Computed values

Task: estimate the r2SCAN+U result for Cr1 O6 Sr3 Y1 (No. 167).
Answer: Pugh's ratio B/G 1.67, longitudinal speed of sound 6.25 km/s, transverse wave speed c_T 3.60 km/s, average sound velocity 4.00 km/s, Debye temperature T_D 493 K and κ_L,min 1.3 W m⁻¹ K⁻¹

Task: estimate the r2SCAN result for Cu2 Mg3 Sr2 (No. 12) (remark: metallic, and in good metals electrons carry most of the heat).
Answer: Pugh's ratio B/G 1.81, longitudinal speed of sound 4.14 km/s, transverse wave speed c_T 2.33 km/s, average sound velocity 2.60 km/s, Debye temperature T_D 263 K and κ_L,min 0.57 W m⁻¹ K⁻¹

Q: What does r2SCAN give for MoRhPdPt (P4mm) (remark: metallic, and in good metals electrons carry most of the heat)?
A: The Pugh's ratio B/G is 2.24, the longitudinal speed of sound is 5.25 km/s, the transverse wave speed c_T is 2.78 km/s, the average sound velocity is 3.10 km/s, the Debye temperature T_D is 376 K and the κ_L,min is 1.0 W m⁻¹ K⁻¹.

Task: estimate the r2SCAN+rVV10 result for Ag1 As1 In2 S2 (No. 119).
Answer: Pugh's ratio B/G 3.53, longitudinal speed of sound 4.04 km/s, transverse wave speed c_T 1.83 km/s, average sound velocity 2.06 km/s, Debye temperature T_D 209 K and κ_L,min 0.49 W m⁻¹ K⁻¹

Task: estimate the r2SCAN result for Ag1 Ir1 Y4 (No. 216) (remark: metallic, and in good metals electrons carry most of the heat).
Answer: Pugh's ratio B/G 2.60, longitudinal speed of sound 3.72 km/s, transverse wave speed c_T 1.87 km/s, average sound velocity 2.10 km/s, Debye temperature T_D 212 K and κ_L,min 0.48 W m⁻¹ K⁻¹

Q: What does r2SCAN give for C3 N3 Sb2 Zr8 (No. 164) (remark: metallic, and in good metals electrons carry most of the heat)?
A: The Pugh's ratio B/G is 2.11, the longitudinal speed of sound is 6.45 km/s, the transverse wave speed c_T is 3.47 km/s, the average sound velocity is 3.88 km/s, the Debye temperature T_D is 468 K and the κ_L,min is 1.2 W m⁻¹ K⁻¹.

Task: estimate the r2SCAN result for Mn3 Ta2 Ti1 (No. 123) (remark: metallic, and in good metals electrons carry most of the heat).
Answer: Pugh's ratio B/G 2.25, longitudinal speed of sound 5.52 km/s, transverse wave speed c_T 2.92 km/s, average sound velocity 3.26 km/s, Debye temperature T_D 405 K and κ_L,min 1.1 W m⁻¹ K⁻¹

Task: estimate the r2SCAN result for Al20 La1 Ti2 (No. 227) (remark: metallic, and in good metals electrons carry most of the heat).
Answer: Pugh's ratio B/G 1.36, longitudinal speed of sound 7.49 km/s, transverse wave speed c_T 4.57 km/s, average sound velocity 5.04 km/s, Debye temperature T_D 583 K and κ_L,min 1.4 W m⁻¹ K⁻¹